Calculated properties

We ran BLYP on rock-salt VN (space group Fm-3m) and found that its cell volume V is 72.53 Å³ and its number of formula units Z is 4.